Simulation summary

lithium dysprosium selenide (LiDySe2) (space group R-3m) / SevenNet-l3i5 (machine-learned potential) / volume of the unit cell (hexagonal axes): 280.7 Å³ / number of formula units Z: 3
Ca2Bi2(PO4)3Cl (space group P1) / r2SCAN+rVV10 / cell volume (Z = 1): 274.6 Å³ / volume per atom: 13.73 Å³
ZrTeS4 (space group P2/m) / HSE06+D3(BJ) / unit-cell volume: 133.4 Å³ / number of formula units Z: 1
Sr3CaN2Br2 (space group Pm) / PET-OMAD-S (machine-learned potential) / unit cell volume (8 atoms): 182.3 Å³ / volume per atom: 22.79 Å³
yttrium fluoride (YF3) (space group P-3m1) / DFT-PBEsol / unit-cell volume (4 atoms): 57.50 Å³
Pd-Au-Al compound Pd4AuAl (space group Cmmm) / DFT (r2SCAN) / unit cell volume (Z = 2): 181.0 Å³ / volume per atom: 15.08 Å³
hafnium palladium antimonide (Hf2PdSb3) (space group P-4m2) / mBEEF / cell volume V (6 atoms): 127.9 Å³
magnesium thorium nitride (MgThN2) (space group Pmmn) / DFT-PBEsol / unit cell volume (8 atoms): 123.6 Å³
Ca-Cu-Sn compound Ca3Cu8Sn4 (space group P63mc) / DFT (r2SCAN) / volume of the conventional unit cell: 549.0 Å³ / number of atoms in the cell: 30
LuSc3N2O3 (space group Cm) / DFT (r2SCAN) / volume of the conventional unit cell (Z = 2): 230.9 Å³
ordered TiNbSi1.25Ge0.75 (space group Pm) / DFT-PBEsol / conventional cell volume: 245.5 Å³ / number of atoms in the cell: 16
Y-Sc-Sn compound YSc2Sn (space group P4/mmm) / DFT (r2SCAN) / unit-cell volume (Z = 1): 100.2 Å³
Ag-Ca-Bi compound Ag4CaBi2 (space group R-3m) / DFT (LDA) / volume of the conventional unit cell (hexagonal axes, Z = 3): 456.7 Å³
lanthanum cobalt silicide (LaCoSi) (space group P4/nmm) / DFT-PBEsol / cell volume (Z = 2): 114.6 Å³
titanium indium gallium nitride (Ti9In2GaN3) (space group P-3m1) / SevenNet-0 (machine-learned potential) / cell volume V: 218.0 Å³ / number of atoms in the cell: 15 / volume per atom: 14.53 Å³
MnCoGe (space group P-62m) / DFT (r2SCAN) (remark: doubtful: it relaxed to a cell whose proportions differ from the given one's by over 8%) / unit cell volume: 118.2 Å³ / number of formula units Z: 3
chalcopyrite CuGaSe2 / PET-MAD-S 1.6 (machine-learned potential) / cell volume: 350.1 Å³ / number of formula units Z: 4
cinnabar-type HgTe / DFT (r2SCAN) / unit cell volume: 196.6 Å³ / number of formula units Z: 3 / volume per atom: 32.77 Å³
Au5BrCl4 (space group C2/m) / r2SCAN+D4 / cell volume: 1032 Å³ / number of formula units Z: 4 / volume per atom: 25.79 Å³
LiAgCeCl6 (space group P-31c) / r2SCAN+rVV10 / cell volume V (Z = 2): 439.0 Å³
B2 RhAl / DFT (LDA) / volume of the conventional unit cell: 25.69 Å³ / number of atoms in the cell: 2 / volume per atom: 12.84 Å³
In3Ga2P5 (space group C2) / SevenNet-l3i5 (machine-learned potential) / cell volume V: 481.6 Å³ / number of formula units Z: 2
Al7As6Sb (space group R3m) / DFT-PBEsol / conventional cell volume (hexagonal axes): 995.2 Å³ / number of atoms in the cell: 42
Nb-Ta-Mo compound Nb3TaMo4 (space group P4/mmm) / WC / volume of the unit cell: 131.7 Å³ / number of formula units Z: 1